Simulation summary

With r2SCAN+D3(BJ), we obtain for PtTiZr2Se8 (P2/m, #10) (at 3 GPa) a cell length a of 6.187 Å, a b lattice parameter of 3.668 Å, a unit cell dimension c of 11.61 Å, a crystal density of 6.667 g/cm³, a mean NN distance of 2.564 Å and a minimum first-shell coordination distance d_min of Zr of 2.620 Å. With r²SCAN, we obtain for AuAg3La (I4mm, #107) a L* value of 81, a CIELAB red-green coordinate a* of 1, a colour coordinate b* of 11 and a chroma (C*ab) of 12. With r²SCAN, we obtain for PtSr2BaO6 (P21/c, #14) a K0 of 94 GPa. With WC, we obtain for CuIr2Y3 (P4/mmm, #123) (remark: doubtful) a DOS within ~0.2 eV of EF of 0.568 states/eV per atom.